DFT results

SrLa2Ir9 (space group R-3m) by DFT-r2SCAN → energy above hull 28 meV/atom, cohesive energy 6.61 eV/atom, states at Fermi level 0.77 per eV per atom, unenhanced Sommerfeld coefficient 21.8 mJ/(mol K²), density 15.63 g/cm³, formation energy with spin-orbit coupling -0.463 eV/atom
HfFe5P3 (space group P21/m) by DFT-r2SCAN → energy above hull 5 meV/atom, cohesive energy 4.99 eV/atom, states at Fermi level 0.40 per eV per atom, unenhanced Sommerfeld coefficient 8.55 mJ/(mol K²), density 8.53 g/cm³, formation energy with spin-orbit coupling -0.566 eV/atom